Calculated properties

TiCuCsSe₃ (Cmcm) by r2SCAN+rVV10 → unit-cell volume 594.0 Å³, number of formula units Z 4